First-principles data

When Bi8Ge6O23 (P1) is calculated with r²SCAN+rVV10, the calculated bandgap is 3.15 eV. We ran DFT-r2SCAN on tetragonal thorium diarsenide and found that its intensity reflection coefficient at 450 nm is 42 %, its intensity reflection coefficient at 550 nm is 32 %, its intensity reflection coefficient at 633 nm is 35 % and its intensity reflection coefficient at 650 nm is 38 %.